Tl$_{2}$CdSiSe$_{4}$ (I-42m) by r2SCAN+rVV10 → conduction-band effective mass 0.42 m_e
RbAgPuTe3 (Cmcm) by r2SCAN+rVV10 → conduction-band effective mass 6.30 m_e